Calculated properties

[DFT-r2SCAN] Ni6FeTi (P4/mmm): average Bader volume per Ti atom = 8.8 Å3, average Bader volume per Fe atom = 10.1 Å3, average Bader volume per Ni atom = 11.7 Å3
[DFT-r2SCAN] AlGa2IrGd3Ge2 (Amm2), 193Ir Mössbauer resonance: Ir Mössbauer shift δ (w.r.t. Ir metal) = 0.56 mm/s
[DFT-r2SCAN] MgAgPO4 (I-4): electron Fröhlich parameter α_e = 2.73, stabilisation energy of the electron polaron = 135 meV, electron polaron effective mass = 0.89 m_e, α_h = 12.8, average energy of the polar longitudinal-optic modes = 48 meV
[DFT-r2SCAN] TlKI2 (R3m), +3% uniaxial strain along [11-20]: frequency of the lowest Γ-point optical mode (negative values denote imaginary frequencies) = 38.42 cm-1, average high-frequency dielectric constant = 3.645, zero-frequency electronic refractive index (directional average) = 1.909
[DFT-r2SCAN] Mn2Be6Si (P-3m1): B_0 = 137 GPa
[DFT-r2SCAN] UV2Al20 (Fd-3m): average partial charge on uranium by Bader partitioning = 0.91 e, average partial charge on vanadium by Bader partitioning = -0.46 e, average partial charge on aluminum by Bader partitioning = 0.00 e
[r²SCAN+rVV10] MnAsTe4 (P2/m): electric field gradient V_zz at Mn = 0.24 ×10²¹ V/m², asymmetry parameter of the electric field gradient at Mn = 0.64, Mn quadrupolar coupling magnitude = 1.95 MHz, highest NQR transition frequency for Mn = 0.547 MHz, electric field gradient V_zz at As = 3.13 ×10²¹ V/m², asymmetry parameter of the electric field gradient at As = 0.92
[DFT-r2SCAN] Zn3YCa (Cmcm): reflectance at 450 nm = 52 %, reflectance at 550 nm = 67 %, reflectance at 633 nm = 72 %, reflectance at 650 nm = 72 %